Computed values

## Se6TiZr2 (P-31m), nanosheet, thickness 1 layer
r2SCAN results
surface electron affinity χ: 5.29 eV

## Al6Ge5 (R-3c), N substituting for Ge, 12c position, (x, y, z) = (0, 0, 0.14), growth chemical potentials minimizing the defect's E_form
r2SCAN with HSE06 band edges results
remark: further charges may be stable
defect formation energy at the valence band maximum (q = +1): 2.98 eV
defect formation energy at the valence band maximum (q = 0): 3.42 eV
defect formation energy at the valence band maximum (q = -1): 3.96 eV
defect formation energy at the valence band maximum (q = -2): 4.47 eV
defect formation energy at the valence band maximum (q = -3): 5.13 eV

## 4H-silicon carbide (P6_3mc), F substituting for C next to vanadium substituting for Si
r2SCAN results
remark: F_C–V_Si(+4) may not be converged
association energy (energy cost of separating the pair) for (F(C)-V(Si)) (q = +4) formed from F(C) (q = +3) + V(Si) (q = +1): -0.24 eV

## Hf2N2O (P1), Hf vacancy, Wyckoff position 1a at (0.53, 0.76, 0.72), chemical potentials most favourable to the defect
r2SCAN with HSE06 band edges results
defect formation energy at the valence band maximum (q = +4): 3.23 eV
defect formation energy at the valence band maximum (q = +2): 4.77 eV
defect formation energy at the valence band maximum (q = -3): 11.70 eV
defect formation energy at the valence band maximum (q = -4): 12.88 eV